Simulation summary

[HSE06 with spin–orbit coupling] Sn₄TeS₃ [Pm], free holes: Seebeck coefficient at 300 K (doping 1e+18 per cm³) = 466 μV/K, Seebeck coefficient at 300 K (doping 1e+19 per cm³) = 267 μV/K, Seebeck coefficient at 300 K (doping 1e+20 per cm³) = 77 μV/K
[r²SCAN with spin–orbit coupling] AlPO₄ [P2₁], free holes: Seebeck coefficient at 300 K (doping 1e+18 per cm³) = 713 μV/K, Seebeck coefficient at 300 K (doping 1e+19 per cm³) = 515 μV/K, Seebeck coefficient at 300 K (doping 1e+20 per cm³) = 317 μV/K, Seebeck coefficient at 300 K (doping 1e+21 per cm³) = 127 μV/K
[r²SCAN with spin–orbit coupling] ZnAl₂Se₂S₂ [C2], free holes: Seebeck coefficient at 300 K (doping 1e+18 per cm³) = 632 μV/K, Seebeck coefficient at 300 K (doping 1e+19 per cm³) = 435 μV/K, Seebeck coefficient at 300 K (doping 1e+20 per cm³) = 248 μV/K, Seebeck coefficient at 300 K (doping 1e+21 per cm³) = 87 μV/K
[HSE06 with spin–orbit coupling] CaHBr [P4/nmm], electrons: Seebeck coefficient at 300 K (doping 1e+18 per cm³) = -524 μV/K, Seebeck coefficient at 300 K (doping 1e+19 per cm³) = -329 μV/K, Seebeck coefficient at 300 K (doping 1e+20 per cm³) = -154 μV/K, Seebeck coefficient at 300 K (doping 1e+21 per cm³) = -41 μV/K
[HSE06 with spin–orbit coupling] Ba2BiScO6 [Fm-3m], electrons: Seebeck coefficient at 300 K (doping 1e+18 per cm³) = -525 μV/K, Seebeck coefficient at 300 K (doping 1e+19 per cm³) = -329 μV/K, Seebeck coefficient at 300 K (doping 1e+20 per cm³) = -149 μV/K, Seebeck coefficient at 300 K (doping 1e+21 per cm³) = -40 μV/K
[r²SCAN with spin–orbit coupling] BaAgScSe₂S [Cmcm], free holes: Seebeck coefficient at 300 K (doping 1e+18 per cm³) = 434 μV/K, Seebeck coefficient at 300 K (doping 1e+19 per cm³) = 243 μV/K, Seebeck coefficient at 300 K (doping 1e+20 per cm³) = 99 μV/K, Seebeck coefficient at 300 K (doping 1e+21 per cm³) = 41 μV/K
[r²SCAN with spin–orbit coupling] LaRh₃Si₂ [P6/mmm], electrons in the conduction band (remark: The undoped crystal's own electrons and holes change the coefficient by 10 μV/K or more up to 10²¹ per cm³ at 300 K, up to 10²¹ at 600 K and up to 10²¹ at 900 K, and the second set's often at heavier doping and lower temperature too. Those values, of which some even have their sign reversed, hang on the overlap, and on giving electrons and holes the same relaxation time): Seebeck coefficient at 300 K (doping 1e+18 per cm³) = 1 μV/K, Seebeck coefficient at 300 K (doping 1e+19 per cm³) = 1 μV/K, Seebeck coefficient at 300 K (doping 1e+20 per cm³) = 1 μV/K, Seebeck coefficient at 300 K (doping 1e+21 per cm³) = -2 μV/K
[hybrid DFT (HSE06)] MgAgAs-type ErNiSb, free holes: Seebeck coefficient at 300 K (doping 1e+18 per cm³) = 442 μV/K, Seebeck coefficient at 300 K (doping 1e+19 per cm³) = 248 μV/K, Seebeck coefficient at 300 K (doping 1e+20 per cm³) = 89 μV/K, Seebeck coefficient at 300 K (doping 1e+21 per cm³) = 23 μV/K
[HSE06 with spin–orbit coupling] Au2SnF8 [P-1], electrons: Seebeck coefficient at 300 K (doping 1e+18 per cm³) = -777 μV/K, Seebeck coefficient at 300 K (doping 1e+19 per cm³) = -578 μV/K, Seebeck coefficient at 300 K (doping 1e+20 per cm³) = -380 μV/K, Seebeck coefficient at 300 K (doping 1e+21 per cm³) = -178 μV/K
[HSE06 with spin–orbit coupling] La₆MoO₁₂ [R3̄], free holes (remark: The holes are so heavy that they may hop rather than move in bands, which the calculation assumes): Seebeck coefficient at 300 K (doping 1e+18 per cm³) = 785 μV/K, Seebeck coefficient at 300 K (doping 1e+19 per cm³) = 587 μV/K, Seebeck coefficient at 300 K (doping 1e+20 per cm³) = 388 μV/K, Seebeck coefficient at 300 K (doping 1e+21 per cm³) = 192 μV/K
[r²SCAN with spin–orbit coupling] LaTa₃O₉ [C2/m], free holes: Seebeck coefficient at 300 K (doping 1e+18 per cm³) = 712 μV/K, Seebeck coefficient at 300 K (doping 1e+19 per cm³) = 514 μV/K, Seebeck coefficient at 300 K (doping 1e+20 per cm³) = 317 μV/K, Seebeck coefficient at 300 K (doping 1e+21 per cm³) = 120 μV/K
[HSE06 with spin–orbit coupling] Zn2TeSe [R3m], holes: Seebeck coefficient at 300 K (doping 1e+18 per cm³) = 374 μV/K, Seebeck coefficient at 300 K (doping 1e+19 per cm³) = 189 μV/K, Seebeck coefficient at 300 K (doping 1e+20 per cm³) = 69 μV/K, Seebeck coefficient at 300 K (doping 1e+21 per cm³) = 24 μV/K